{"compound": "VZrTe4", "system": "neutral missing zirconium atom in a sheet, 36-site supercell, all Δμ = 0 relative to the elemental phases", "method": "HSE06", "remark": "doubtful: it includes the strain energy of another functional's geometry", "E_f [eV]": 5.15}
{"compound": "orthorhombic RhW3Nb4", "space_group": "No. 47", "method": "r²SCAN", "Fermi-level density of states g(E_F) in the presence of SOC [per eV per atom]": 0.61, "binding energy per atom relative to free atoms (SOC included) [eV/atom]": 6.80}
{"compound": "SrMoO4", "space_group": "Cmcm", "method": "r²SCAN", "a-axis hole effective mass [m_0]": 3.4, "m_h* along b [m_0]": 4.1, "hole effective mass along c [m_0]": 10}
{"compound": "C12H26Br2CaN6O8", "space_group": "P-1", "method": "r²SCAN+rVV10", "a-axis hole effective mass [m_0]": 2.5}
{"compound": "Sc2S3", "space_group": "R-3c", "method": "r²SCAN", "number of electrons in occupied 3d states per Sc atom": 1.6, "number of electrons in occupied 3p states per S atom": 4.8, "S 3p-band center vs. VBM (occupied states) [eV]": -2.13}
{"compound": "Gd3PdRh5In3", "space_group": "Imm2", "method": "GGA-PBEsol", "electronic DOS in a window of about ±0.4 eV centered on the Fermi energy [states/eV per atom]": 0.556, "spin polarisation in the vicinity of the Fermi level [%]": 1.76, "highest zone-center phonon frequency of the computed cell [cm⁻¹]": 172.9, "largest on-site spin moment [μB]": 6.978}
{"compound": "cubic Zr4AgS8", "space_group": "No. 216", "method": "r²SCAN", "Bader partial charge averaged over Ag sites [e]": 0.51, "Bader partial charge averaged over Zr sites [e]": 2.15, "Bader partial charge averaged over S sites [e]": -1.14}
{"compound": "cubic YLaIn4", "space_group": "No. 216", "method": "HSEsol", "atomic volume [Å3/atom]": 25.4}
{"compound": "trigonal Pt3S2Se4", "space_group": "No. 156", "method": "r²SCAN+rVV10", "atomic volume [Å3/atom]": 20.3}
{"compound": "monoclinic V2CsP5O16", "space_group": "No. 7", "method": "r²SCAN+U", "E_hull [meV per atom]": 0.0, "mass density [g/cm3]": 3.14}
{"compound": "hexagonal FeB3", "space_group": "No. 187", "method": "r²SCAN", "formation enthalpy [eV/atom]": -0.07}
{"compound": "La5As4Te", "space_group": "Immm", "method": "r²SCAN+rVV10", "elastic stiffness C44 [GPa]": 28.1, "elastic stiffness C55 [GPa]": 71.3, "elastic stiffness C66 [GPa]": 28.4}
{"compound": "monoclinic Pb3CsCl7", "space_group": "No. 12", "method": "r²SCAN shifted to the HSE06 gap + spin-orbit coupling", "static refractive index n(0)": 2.08, "ε_∞": 4.32, "n(589 nm)": 2.18, "long-wavelength refractive-index anisotropy": 0.096, "birefringence at 589 nm": 0.130, "Abbe number V_d": 14}
{"compound": "ZnCoPuO6", "space_group": "P-31c", "method": "r²SCAN+U", "magnetization [T]": 0.12}
{"compound": "Cr3NiP4", "space_group": "Pm", "method": "r²SCAN", "elastic stiffness C44 [GPa]": 100, "elastic stiffness C55 [GPa]": 125, "elastic stiffness C66 [GPa]": 131, "elastic stiffness C15 [GPa]": -4.1, "elastic stiffness C25 [GPa]": -1.5, "elastic stiffness C35 [GPa]": -0.5}
{"compound": "triclinic WLiF6", "space_group": "No. 2", "method": "r²SCAN+U", "average spin moment per W atom including induced moments [μB]": 1}
{"compound": "KYbW2O8", "space_group": "C2/c", "method": "r²SCAN", "formation enthalpy [eV/atom]": -2.67}
{"compound": "trigonal ZnCdSeS", "space_group": "No. 156", "method": "r²SCAN", "Frohlich constant for electrons": 0.475, "polaron binding energy for electrons [meV]": 16, "electron polaron mass [m_0]": 0.15, "hole–LO-phonon Fröhlich coupling α_h": 1.11, "hole polaron binding energy [meV]": 37, "polaron-renormalized hole effective mass [m_0]": 1.2}
{"compound": "monoclinic Zn2P2S6", "space_group": "No. 12", "system": "substitutional arsenic on the sulfur site, Wyckoff position 8j (0.25, 0.33, 0.25)", "method": "r²SCAN+rVV10 with HSE06 band edges", "remark": "further charges may be stable", "no. of unpaired electrons for defect charge +3": 0.00, "no. of unpaired electrons for defect charge 0": 1, "no. of unpaired electrons for defect charge -1": 0.00}
{"compound": "BaMgTe2", "space_group": "Pnma", "system": "Mg vacancy", "method": "r²SCAN+rVV10 with HSE06 band edges", "no. of unpaired electrons for defect charge 0": 0.00, "no. of unpaired electrons for defect charge -1": 1, "no. of unpaired electrons for defect charge -2": 0.00}
{"compound": "monoclinic C8H8Cl2N2", "space_group": "No. 14", "method": "r²SCAN+rVV10", "density of states effective mass for electrons [m_0]": 6.1, "N_C (300 K) [cm⁻³]": 3.8e+20, "energy separation to the next conduction band [eV]": 0.00, "hole mass [m_0]": 11, "hole density-of-states effective mass [m_0]": 14, "effective density of states for holes at room temperature [cm⁻³]": 1.3e+21}
{"compound": "cubic Mo2Nb3C", "space_group": "No. 213", "method": "r²SCAN", "magnetic moment [Bohr magnetons per atom]": 0.00}
{"compound": "Ce2(SeO3)3", "space_group": "Pnma", "method": "r²SCAN+U shifted to the HSE06 gap", "static refractive index n(0)": 1.86, "ε_∞": 3.45, "n(589 nm)": 1.88, "long-wavelength refractive-index anisotropy": 0.062, "birefringence at 589 nm": 0.065, "Abbe number V_d": 46}
{"compound": "FeAs2O", "space_group": "Pmc21", "system": "-3.6% uniaxial strain along [100]", "method": "r²SCAN+D3(BJ)", "magnetic moment [Bohr magnetons per atom]": 0.00}
{"compound": "monoclinic BiZnCa2As", "space_group": "No. 11", "method": "r²SCAN+rVV10", "incompressibility [GPa]": 35}
{"compound": "orthorhombic Zn2Ag2La3", "space_group": "No. 71", "method": "r²SCAN", "real part of the dielectric constant at a wavelength of 633 nm": -13, "imaginary part of the dielectric function at 633 nm": 14}
{"compound": "Cs4KF5", "space_group": "I4/m", "method": "r²SCAN", "r²SCAN bandgap excluding SOC [eV]": 6.19}
{"compound": "monoclinic In9Ag3Sr", "space_group": "No. 12", "method": "r²SCAN", "elastic stiffness C11 [GPa]": 65.3, "elastic stiffness C12 [GPa]": 42.9, "elastic stiffness C13 [GPa]": 43.0, "elastic stiffness C22 [GPa]": 55.0, "elastic stiffness C23 [GPa]": 47.4, "elastic stiffness C33 [GPa]": 71.9}
{"compound": "cubic AuCo6La12", "space_group": "No. 204", "method": "r²SCAN", "number of electrons per f.u. not assigned to any atom": 0.57}
{"compound": "Y3Te2Se2", "space_group": "C2/m", "method": "r²SCAN+rVV10", "modulus of rigidity (G) [GPa]": 31.0, "modulus of elasticity [GPa]": 77.2, "Poisson's ratio (μ)": 0.24, "mass density [g/cm3]": 5.51, "bulk modulus (K) [GPa]": 50.3, "universal anisotropy": 0.78}
{"compound": "orthorhombic Al2GaIn3As6", "space_group": "No. 25", "method": "mBEEF", "m_e* [m_0]": 0.06}
{"compound": "rhombohedral GaZnAsS", "space_group": "No. 160", "method": "Boltzmann equation in r²SCAN", "off-diagonal fraction κ_OD/κ_L at room temperature (BTE, r2SCAN) [%]": 0.54, "κ_L,max/κ_L,min at room temperature (r2SCAN, BTE)": 1.02, "lowest principal lattice thermal conductivity at room temperature from the phonon Boltzmann equation with r2SCAN force constants [W/mK]": 19.97, "average phonon linewidth-to-frequency ratio at room temperature from the Boltzmann transport equation with r2SCAN [%]": 1.43, "r2SCAN direction-averaged lattice thermal conductivity κ_L at room temperature [W/mK]": 20.26}